Simulation summary

C40 chromium disilicide (P6₂22) | PBEsol | cell volume V (Z = 3): 104.9 Å³ | volume per atom: 11.66 Å³
ZnGeO2 (P4mm) | rev-vdW-DF2 | cell volume V (12 atoms): 170.0 Å³
SrCaPtAu (Amm2) | r2SCAN | cell volume V: 207.0 Å³ | number of formula units Z: 2
cesium iridium sulfide CsIrS₂ (P6₃/mmc) | PET-OMat-S (machine-learned potential) | cell volume V (Z = 2): 182.0 Å³
NiGe (P63/mmc) | r2SCAN | cell volume V: 55.04 Å³ | number of atoms in the cell: 4
intermetallic RuPt₃ (Pm-3m) | PBE | cell volume V (4 atoms): 60.64 Å³
intermetallic Zr₃Ir₂Cu (Cmmm) | SevenNet-l3i5 (machine-learned potential) (remark: doubtful: it relaxed to a cell whose proportions differ from the given one's by over 8%) | cell volume V (12 atoms): 217.5 Å³
zirconium gallium carbide Zr₆Ga₂C (P2₁/c) | r2SCAN | cell volume V (Z = 2): 356.8 Å³